{"compound": "Ti6N", "space_group": "No. 162", "method": "r²SCAN", "N quadrupolar coupling magnitude [MHz]": 0.176, "highest NQR transition frequency for N [MHz]": 0.132}
{"compound": "Ag9Cu", "space_group": "P4/mmm", "system": "(110) surface, 6.1 Å film", "method": "MACE-MPA-0 (machine-learned potential)", "E_surf [J m-2]": 0.82}
{"compound": "YAgTe2", "space_group": "P-421m", "system": "I on Te's site", "method": "r²SCAN+rVV10 with HSE06 band edges", "(+1/0) charge transition level above the VBM [eV]": 1.43, "(+1/0) charge transition level below the CBM [eV]": 0.02}
{"compound": "KHBr2", "space_group": "No. 166", "method": "rSCAN", "harmonic mean of the directional hole effective masses [m0]": 1.581}
{"compound": "Rb2Pu3VO12", "space_group": "No. 12", "method": "r²SCAN+U", "zz component of the Rb electric-field-gradient tensor in its principal axis system [×10²¹ V/m²]": -0.70, "electric field gradient asymmetry η at the rubidium nucleus": 0.62, "Rb quadrupolar coupling magnitude [MHz]": 2.26, "highest NQR transition frequency for Rb [MHz]": 1.20, "zz component of the V electric-field-gradient tensor in its principal axis system [×10²¹ V/m²]": 14.8, "electric field gradient asymmetry η at the vanadium nucleus": 0.07}
{"compound": "Ti3ZnN", "space_group": "No. 194", "method": "r²SCAN", "electric field gradient asymmetry η at the nitrogen nucleus": 0.00, "N quadrupolar coupling magnitude [MHz]": 0.821, "highest NQR transition frequency for N [MHz]": 0.615}
{"compound": "TiMoMn4", "space_group": "F-43m", "system": "Ag substituting for Ti, 1 in 4", "method": "OFR2", "mean density of states in a window of roughly ±0.4 eV centred on EF [states/eV per atom]": 1.289}
{"compound": "CuSb3(PO4)6", "space_group": "R3", "method": "r²SCAN", "formation energy relative to the convex hull [meV atom⁻¹]": 0.0, "cohesive energy of the solid [eV atom⁻¹]": 4.89, "density [g/cm3]": 3.80, "heat of formation with spin-orbit effects included [eV atom⁻¹]": -1.946}
{"compound": "CdP2 (cadmium diphosphide)", "space_group": "No. 98", "system": "cell parameters taken from CdAs2", "method": "LDA", "computed band gap [eV]": 0.27, "experiment": "unstrained CdP2 (phase not stated): band gap = 1.93 eV (approximate)"}
{"compound": "InxGa1−xAs (x = 0.3125)/GaP1−xSbx (x = 0.875) heterojunction grown on InP(110)", "method": "HSE06 + spin-orbit coupling", "CBO (second layer relative to the first layer) [eV]": 0.745, "VBO (first layer relative to the second layer) [eV]": -0.653, "computed Eg(first layer) [eV]": 0.537, "computed Eg(second layer) [eV]": 0.630}
{"compound": "C10H16N4O7Zn", "space_group": "No. 2", "method": "r²SCAN+rVV10", "zz component of the Zn electric-field-gradient tensor in its principal axis system [×10²¹ V/m²]": -5.31, "electric field gradient asymmetry η at the zinc nucleus": 0.69, "Zn quadrupolar coupling magnitude [MHz]": 15.7, "highest NQR transition frequency for Zn [MHz]": 4.36}
{"compound": "BaPtIn2", "space_group": "No. 63", "method": "r²SCAN", "remark": "metallic, and in good metals electrons carry most of the heat", "electronic thermal conductivity LσT at 300 K (Wiedemann–Franz) [W/m·K]": 25, "Pugh ratio (K/G)": 2.06, "longitudinal sound velocity [km s⁻¹]": 3.12, "transverse elastic wave velocity vt [km s⁻¹]": 1.69, "average sound velocity [km s⁻¹]": 1.89, "TD [K]": 187, "minimal lattice thermal conductivity (k_min) [W/m·K]": 0.40}
{"compound": "RbCu2VS4", "space_group": "No. 40", "method": "r²SCAN", "remark": "signs depend on the cell's orientation", "piezoelectric modulus e15 [C/m²]": 0.21, "piezoelectric modulus e24 [C/m²]": 0.03, "piezoelectric modulus e31 [C/m²]": 0.07, "piezoelectric modulus e32 [C/m²]": 0.00, "piezoelectric modulus e33 [C/m²]": 0.09}
{"compound": "Hg0.0625Zn0.75Cd0.1875S0.75Te0.25/Ge on GaAs(110)", "method": "HSE06 + spin-orbit coupling", "VBO (first layer relative to the second layer) [eV]": -1.212, "computed Eg(first layer) [eV]": 1.871, "computed Eg(second layer) [eV]": 0.711}
{"compound": "Ti3C2N", "space_group": "No. 139", "method": "SevenNet-l3i5 (machine-learned potential)", "lowest zone-centre optic mode frequency (negative when imaginary) [cm^-1]": 198.6}
{"compound": "ScGeTaO6", "space_group": "No. 102", "system": "T = 300 K", "method": "r²SCAN", "lattice thermal conductivity (kL) [W/m·K]": 11, "lattice contribution to thermal conductivity in the isotopically pure limit [W/m·K]": 11, "polycrystalline lattice thermal conductivity (100 nm grain size) [W/m·K]": 6.4, "phonon thermal diffusivity [mm²/s]": 3.8, "constant-volume heat capacity [MJ/(m³ K)]": 2.77, "heat-capacity-weighted anharmonic linewidth-to-frequency ratio in percent": 1.8}
{"compound": "K2SmBiSe4", "space_group": "No. 10", "method": "r²SCAN+rVV10", "me* along b [m0]": 0.19, "electron mass in a direction 6° away from the perpendicular to the b–c plane [m0]": 0.53, "effective electron mass at 6° to the c direction [m0]": 1.3}
{"compound": "Ba2TiS4", "space_group": "No. 62", "system": "T = 300 K", "method": "r²SCAN+rVV10", "third-order force as a percentage of the second-order force for classical thermal displacements": 18, "four-phonon percentage of the total scattering rate of heat-carrying phonons": 17, "coherence contribution to lattice thermal conductivity in percent": 43}
{"compound": "Na5At4Cl", "space_group": "No. 139", "method": "r²SCAN shifted to the HSE06 gap + spin-orbit coupling", "computed offset of the absorption onset above the band gap [eV]": 0.08, "lowest photon energy with direct absorption coefficient α_dir ≥ 10 μm⁻¹ [eV]": 4.31, "direct contribution to the absorption coefficient at 589 nm [per μm]": 0.00, "limiting efficiency of a 0.5-micrometre-thick solar cell based on the direct absorption spectrum [%]": 7.9}
{"compound": "amorphous Mg39Al35Si26 oxide", "method": "r²SCAN+rVV10", "remark": "a learned potential made the glass", "Cahill–Pohl κ_min at 300 K [W/m·K]": 1.3, "high-T Cahill-Watson-Pohl minimum thermal conductivity [W/m·K]": 1.6, "longitudinal sound velocity [km s⁻¹]": 7.12, "shear sound velocity [km s⁻¹]": 3.95}
{"compound": "Ti2Mo2Ni", "space_group": "No. 139", "method": "r²SCAN", "zz component of the Ti electric-field-gradient tensor in its principal axis system [×10²¹ V/m²]": 1.28, "electric field gradient asymmetry η at the titanium nucleus": 0.00, "Ti quadrupolar coupling magnitude [MHz]": 7.66, "highest NQR transition frequency for Ti [MHz]": 1.64, "zz component of the Mo electric-field-gradient tensor in its principal axis system [×10²¹ V/m²]": 2.21, "electric field gradient asymmetry η at the molybdenum nucleus": 0.00}
{"compound": "NbSe2IBr", "space_group": "No. 2", "system": "2D sheet, 4 ML", "method": "r²SCAN+D3(BJ)", "mean nearest-neighbour distance [Å]": 2.585, "height difference Δz between the highest and lowest atoms [Å]": 24.76, "average layer-to-layer distance [Å]": 6.798}
{"compound": "LaPdAg2", "space_group": "No. 63", "method": "r²SCAN", "ħω_p [eV]": 3.7, "⟨v_F²⟩^(1/2) [×10⁶ m/s]": 0.53, "N(EF) for both spins [per eV per atom]": 0.39, "electron–phonon coupling constant λ": 0.29, "λtr": 0.29, "phonon energy ħω where cumulative λtr(ω) reaches λtr/2 [meV]": 9.0}
{"compound": "Zr3PdAl3Ge2", "space_group": "No. 189", "method": "r²SCAN", "mean density of states in a window of roughly ±0.2 eV centred on EF [states/eV per atom]": 0.681}